First-principles data

tetragonal tungsten disilicide was studied in AM05, where its unit cell volume (Z = 2) equals 79.56 Å³.
Ge5Te4I (I4/mmm) was studied in r2SCAN+rVV10, where its cell volume (Z = 2) equals 539.0 Å³ and its volume per atom equals 26.95 Å³.
PtRhAl2 (I4/mmm) was studied in PET-OMat-S (machine-learned potential), where its volume of the conventional unit cell (Z = 2) equals 112.8 Å³ and its volume per atom equals 14.10 Å³.
rock-salt titanium nitride was studied in LDA, where its volume of the unit cell (8 atoms) equals 73.15 Å³.
LaPb2F7 (Imm2) was studied in HSE, where its unit cell volume equals 309.6 Å³, its number of formula units Z equals 2 and its volume per atom equals 15.48 Å³.
TiBaP2 (R-3m) was studied in SCAN+rVV10, where its cell volume (hexagonal axes, Z = 3) equals 269.8 Å³.
Within vdW-DF3-opt1, BiHgAgF6 (P3) is found to have a unit cell volume (9 atoms) of 121.7 Å³ and a volume per atom of 13.52 Å³.
Within PET-OMat-S+D3(BJ) (machine-learned potential), zinc germanium nitride (R3m) is found to have a unit cell volume (hexagonal axes) of 139.8 Å³ and a number of formula units Z of 3.
Within r2SCAN+rVV10, potassium phosphide (Fm-3m) is found to have a unit cell volume (Z = 4) of 480.2 Å³.
SiCO4 (C2221) was studied in r²SCAN, where its unit cell volume equals 241.3 Å³, its number of atoms in the cell equals 24 and its volume per atom equals 10.05 Å³.
Within SevenNet-0 (machine-learned potential), Ti4Fe (I4/m) is found to have a cell volume (Z = 2) of 154.4 Å³.
GaInBSb3 (Cc) was studied in GGA-PBEsol, where its conventional cell volume equals 623.1 Å³, its number of atoms in the cell equals 24 and its volume per atom equals 25.96 Å³.
ordered Sn1.5Ge0.5C (Cm) was studied in r²SCAN, where its unit-cell volume (12 atoms) equals 235.6 Å³.
PbMgLi2Se3S (P1) was studied in HSE, where its unit cell volume equals 203.5 Å³, its number of atoms in the cell equals 8 and its volume per atom equals 25.44 Å³.
ZrTeS2 (Pm) was studied in r2SCAN+D3(BJ), where its unit cell volume equals 192.2 Å³, its number of formula units Z equals 2 and its volume per atom equals 24.03 Å³.
NbSb (P4/n) was studied in r²SCAN, where its unit-cell volume (Z = 18) equals 775.1 Å³ and its volume per atom equals 21.53 Å³.